{"compound": "orthorhombic Cs₂PdSb₂", "space_group": "Cmcm", "system": "(010) surface plane, 15.1 Å slab", "method": "HISS", "remark": "doubtful: the k-points may have missed a band edge, or a crossing of bands", "surface electron affinity (EA) [eV]": 1.25}